Simulation summary

compound & symmetry & system & method & result \\
\hline
HgO6SrTi2 & R3 & - & DFT (r2SCAN) & computed Kane energy of the transition across the least direct gap 0.22 eV \\
Al2H3Rb2 & C2/m & gap: HSE06, wavelength: 589, thickness: 500 & DFT (r2SCAN) & computed Kane energy of the transition across the least direct gap 1.88 eV \\
AsKSr & Pnma & - & r2SCAN+rVV10 & computed Kane energy of the transition across the least direct gap 0.00 eV; computed height of the onset of absorption above the band gap 0.23 eV \\
hexagonal TeZn & P63mc & - & r2SCAN+rVV10 & computed Kane energy of the transition across the least direct gap 9.20 eV; computed height of the onset of absorption above the band gap 0.10 eV \\
BrClO2Sb2 & P-1 & - & DFT (r2SCAN) & computed Kane energy of the transition across the least direct gap 2.69 eV \\
As2BK3 & C2/c & - & r2SCAN+rVV10 & computed Kane energy of the transition across the least direct gap 0.00 eV \\
Au3Cs3Sb2 & R-3m & gap: HSE06, wavelength: 589, thickness: 500 & r2SCAN+rVV10 & computed Kane energy of the transition across the least direct gap 1.19 eV \\
Br2NbO & C2 & - & DFT (r2SCAN) & computed Kane energy of the transition across the least direct gap 0.00 eV \\
AsHgO3 & P-31m & - & DFT (r2SCAN) & computed Kane energy of the transition across the least direct gap 4.05 eV \\
B2S3 & P1 & - & DFT (r2SCAN) & computed Kane energy of the transition across the least direct gap 1.20 eV \\
GeSeTe & I212121 & - & r2SCAN+rVV10 & computed Kane energy of the transition across the least direct gap 0.02 eV; computed height of the onset of absorption above the band gap 0.86 eV \\
KPSe5Ti & C2/m & - & r2SCAN+rVV10 & computed Kane energy of the transition across the least direct gap 0.10 eV \\
CdCuSbSe4 & I-4 & - & r2SCAN+rVV10 & computed Kane energy of the transition across the least direct gap 3.06 eV \\
Na2AuAs & Cmcm & gap: G0W0, wavelength: 589, thickness: 100 & DFT (r2SCAN) & computed Kane energy of the transition across the least direct gap 0.70 eV \\
monoclinic InSe & C2/m & - & r2SCAN+rVV10 & computed Kane energy of the transition across the least direct gap 2.97 eV; computed height of the onset of absorption above the band gap 0.31 eV \\
Bi2Cs2Sn & Ibam & - & r2SCAN+rVV10 & computed Kane energy of the transition across the least direct gap 0.31 eV; computed height of the onset of absorption above the band gap 0.24 eV \\
GeHKSi & P3m1 & - & DFT (r2SCAN) & computed Kane energy of the transition across the least direct gap 9.01 eV; computed height of the onset of absorption above the band gap 0.14 eV \\
Te2Se & C2 & - & DFT (r2SCAN) & computed Kane energy of the transition across the least direct gap 1.93 eV \\
Cs2Se5Si2 & C2/c & - & r2SCAN+rVV10 & computed Kane energy of the transition across the least direct gap 0.04 eV \\
AsBa2Mg2NaSb2 & P63/mmc & gap: HSE06, wavelength: 589, thickness: 50 & DFT (r2SCAN) & computed Kane energy of the transition across the least direct gap 0.00 eV \\
CdLuNaTe3 & Cmcm & - & r2SCAN+rVV10 & computed Kane energy of the transition across the least direct gap 0.00 eV; computed height of the onset of absorption above the band gap 0.14 eV \\
CsBrCl4 & P-1 & - & r2SCAN+rVV10 & computed Kane energy of the transition across the least direct gap 0.00 eV \\
CdCs2Se4Ti & Imm2 & - & DFT (r2SCAN) & computed Kane energy of the transition across the least direct gap 0.00 eV \\
BaH3NaPd & P63/mmc & - & DFT (r2SCAN) & computed Kane energy of the transition across the least direct gap 0.00 eV; computed height of the onset of absorption above the band gap 0.51 eV \\